DFT results

Q: What does r2SCAN give for PSb3Zr5 (P63/mcm, No. 193)?
A: The density of states at the Fermi level with spin-orbit coupling is 0.65 per eV per atom.